{"formula": "ordered Mg2Si0.5Ge0.5O4", "sg": "F-43m", "xc": "rigid-ion Morse (force field)", "conventional cell volume [Å³]": 562.3, "number of atoms in the cell": 56, "volume per atom [Å³]": 10.04}
{"formula": "C1 Ga6 Si1 Ti2", "sg": "R-3m", "xc": "GGA-PBEsol", "unit cell volume (hexagonal axes) [Å³]": 468.0, "number of formula units Z": 3}
{"formula": "NiGe2SiO7", "sg": "P1", "xc": "GGA-PBEsol", "volume of the unit cell [Å³]": 114.9, "number of formula units Z": 1}
{"formula": "BaPbBr4", "sg": "C2/c", "xc": "r2SCAN+rVV10", "unit cell volume [Å³]": 876.0, "number of formula units Z": 4}
{"formula": "Mg1 Se8 Zr4", "sg": "C2/m", "xc": "r²SCAN", "unit cell volume [Å³]": 642.2, "number of formula units Z": 2, "volume per atom [Å³]": 24.70}
{"formula": "Al1 B2 N2 P1", "sg": "Imm2", "xc": "GGA-PBEsol", "unit cell volume [Å³]": 156.9, "number of atoms in the cell": 12}
{"formula": "Hf1 O8 Ta3", "sg": "Cmmm", "xc": "MACE-MPA-0 (machine-learned potential)", "volume of the unit cell [Å³]": 253.2, "number of formula units Z": 2}
{"formula": "O9 Sr3 W2", "sg": "R-3m", "xc": "GGA-PBEsol", "unit cell volume (hexagonal axes, Z = 3) [Å³]": 534.6}